Computed values

| compound | symmetry | method | calculated band gap Eg [eV] |
|---|---|---|---|
| BiAsO4 | P21/c | HSE06 | 4.82 |